According to r2SCAN+D3(BJ), GeInSbSe in P3m1 (on the lattice of GeGaSbSe) has a lowest zone-center optical phonon frequency (negative if imaginary) of 40.30 1/cm.
At the r²SCAN level, Sc₄HfZrCo₆ in I4/mmm shows a lowest zone-center optical phonon frequency (negative if imaginary) of 92.84 1/cm.
According to HSEsol, Ca₂SF₂ in P3̄m1 (sheared by +1.5% between the [0001] and [11̄00] axes) has a lowest zone-center optical phonon frequency (negative if imaginary) of 157.7 1/cm.
According to GGA-PBEsol, LaY2Sn in P4mm has a lowest zone-center optical phonon frequency (negative if imaginary) of 85.73 1/cm, a phonon resistivity ρph perpendicular to c at T = 300 K of 88.90 μΩ cm, a phonon-limited resistivity along the c axis at 300 K of 71.86 μΩ cm, an electron-phonon coupling strength λ of 0.680 and a conduction-electron mean free path at 300 K of 2.237 nm.
At the r²SCAN level, HfPb₂GeO₈ in Immm shows a lowest zone-center optical phonon frequency (negative if imaginary) of 54.09 1/cm, an average lattice thermal conductivity at 300 K of 9.410 W/mK and a Tr(κL)/3 at 300 K with zero isotopic mass variance of 9.442 W/mK.
At the PET-OMat-S (machine-learned potential) level, Sr₂Pb in Fm3̄m shows a lowest zone-center optical phonon frequency (negative if imaginary) of 85.19 1/cm, an average lattice thermal conductivity at 300 K of 2.144 W/mK and a Tr(κL)/3 at 300 K with zero isotopic mass variance of 2.149 W/mK.
According to Hartree-Fock, MgHgZnSe₃ in P3m1 ((112̄0)-plane biaxial strain: -2%) has a lowest zone-center optical phonon frequency (negative if imaginary) of 36.41 1/cm.
At the GGA-PBEsol level, Ga2AlAsBi2 in P3m1 (remark: metallic, and in good metals electrons carry most of the heat; the lattice part leaves out scattering by electrons, so may be too high) shows a lowest zone-center optical phonon frequency (negative if imaginary) of 28.38 1/cm, an average lattice thermal conductivity at 300 K of 6.198 W/mK, a 300 K lattice thermal conductivity (LTC) transverse to the c axis of 6.628 W/mK, a lattice thermal conductivity κL along c at 300 K of 5.340 W/mK and a Tr(κL)/3 at 300 K with zero isotopic mass variance of 6.226 W/mK.
At the MACE-MPA-0 (machine-learned potential) level, CsNa₂Bi in Pmmn (-1.5% strain applied along the [010] axis) shows a lowest zone-center optical phonon frequency (negative if imaginary) of 37.32 1/cm.
At the GGA-PBEsol level, La₂NiGa in P4/mmm shows a lowest zone-center optical phonon frequency (negative if imaginary) of 62.68 1/cm.
According to MACE-MPA-0+D3(BJ) (machine-learned potential), Ba₃NiO₄ in R3̄c (-2.4% strain applied along the [112̄0] axis) has a lowest zone-center optical phonon frequency (negative if imaginary) of 40.65 1/cm.
According to PET-MAD-S 1.6 (machine-learned potential), Sn₄Si₇C in P3m1 has a lowest zone-center optical phonon frequency (negative if imaginary) of 38.09 1/cm.
At the GGA-PBEsol level, ZrTi2CuO in I4/mcm shows a lowest zone-center optical phonon frequency (negative if imaginary) of 60.03 1/cm, a phonon resistivity ρph perpendicular to c at T = 300 K of 77.83 μΩ cm, a phonon-limited resistivity along the c axis at 300 K of 55.56 μΩ cm, an electron-phonon coupling strength λ of 0.458 and a conduction-electron mean free path at 300 K of 2.427 nm.
At the GGA-PBEsol level, InSb₃P₂As₂ in Cm (at the lattice parameters of InGa₃P₂As₂) shows a lowest zone-center optical phonon frequency (negative if imaginary) of 20.78 1/cm.
At the GGA-PBEsol level, Cd₄ZnSe₅ in I4̄m2 shows a lowest zone-center optical phonon frequency (negative if imaginary) of 34.38 1/cm.
According to SevenNet-l3i5 (machine-learned potential), Zr2As in I4/mmm (at 4 GPa) has a lowest zone-center optical phonon frequency (negative if imaginary) of 101.5 1/cm.